First-principles data

Task: estimate the PET-OMAD-S (machine-learned potential) result for RbInS2 (space group I4/mcm).
Answer: cell volume V 426.8 Å³ and number of atoms in the cell 16

Q: What does optB88-vdW give for Ca2RuH6 (space group Fm-3m)?
A: The unit-cell volume (36 atoms) is 371.1 Å³ and the volume per atom is 10.31 Å³.

Task: estimate the r2SCAN+D3(BJ) result for InAl3P3N (space group P3m1).
Answer: unit cell volume 150.0 Å³ and number of atoms in the cell 8

Task: estimate the DFT (LDA) result for K2CdBr2Cl2 (space group C2/m).
Answer: volume of the conventional unit cell (Z = 2) 393.1 Å³ and volume per atom 28.08 Å³

Q: What does r2SCAN+rVV10 give for Ag3TaTe4 (silver tantalum telluride) (space group P-43m)?
A: The unit cell volume (8 atoms) is 256.6 Å³.

Task: estimate the DFT-r2SCAN result for SrCu intermetallic (space group P6_3/mmc).
Answer: cell volume 249.1 Å³, number of atoms in the cell 8 and volume per atom 31.13 Å³

Q: What does r2SCAN+D3(BJ) give for C16H4Cl4N4 (space group P-1)?
A: The volume of the unit cell is 350.3 Å³ and the number of atoms in the cell is 28.

Q: What does DFT-r2SCAN give for ruthenium monoboride (space group P-6m2)?
A: The cell volume V (Z = 1) is 20.12 Å³.